First-principles data

Compound, Symmetry, Method, Cell volume V (8 atoms) [Å³]
trigonal Zr₄Mo₂CN, P3̄m1, DFT-PBE, 129.9